Compound & Space group & Method & Remark & Result \\
\hline
LiZrPdGa & F-43m & DFT-PBEsol & - & volume of the unit cell 244.9 Å³; number of atoms in the cell 16 \\
rock-salt lanthanum monotelluride & Fm-3m & PET-OMat-S (machine-learned potential) & - & unit cell volume 272.5 Å³; number of atoms in the cell 8 \\
PdCuAl2 & Fm-3m & EAM (force field) & - & volume of the conventional unit cell (Z = 4) 242.4 Å³ \\
LiBeN & P2$_1$/c & DFT-HSE06 & - & unit cell volume 100.1 Å³; number of atoms in the cell 12 \\
cubic potassium tetrahydridoborate & F-43m & DFT (LDA) & - & unit-cell volume (24 atoms) 252.3 Å³ \\
Li$_6$PO$_5$I & F-43m & SevenNet-0+D3(BJ) (machine-learned potential) & - & unit cell volume (Z = 4) 592.5 Å³ \\
CoVS3 & P21/m & DFT-PBEsol & - & unit-cell volume 143.2 Å³; number of atoms in the cell 10 \\
Ag$_3$BiSe$_3$ & R3c & PET-OMAD-S+D3(BJ) (machine-learned potential) & - & unit cell volume (hexagonal axes) 903.7 Å³; number of formula units Z 6 \\
Ca2Pd2Cu & C2/c & DFT-r2SCAN & - & volume of the conventional unit cell (Z = 4) 409.6 Å³; volume per atom 20.48 Å³ \\
NaZnN & P4/nmm & DFT-r2SCAN & - & conventional cell volume (Z = 2) 75.30 Å³ \\
Sb3Ga4As7 & R3m & DFT-PBE & doubtful: the cells may differ in a second way, such as a distortion that only some of them made, so their differences needn't come from the stated change & volume of the unit cell (hexagonal axes) 1064 Å³; number of formula units Z 3 \\
CsLa(SO4)2 & P21/c & DFT-r2SCAN & - & unit-cell volume 757.0 Å³; number of formula units Z 4; volume per atom 15.77 Å³ \\
PtRh & R-3m & DFT-r2SCAN & - & unit-cell volume (hexagonal axes) 87.39 Å³; number of atoms in the cell 6 \\
Cd$_6$Zn(SH)S$_6$Cl & Pmn2$_1$ & r²SCAN+rVV10 & - & unit cell volume 750.4 Å³; number of formula units Z 2; volume per atom 23.45 Å³ \\
Sr3Al2Cd4 & C2/m & HISS & - & cell volume (Z = 2) 514.3 Å³ \\
Y4In5Ga2 & P2/m & DFT-r2SCAN & - & cell volume V 272.9 Å³; number of atoms in the cell 11 \\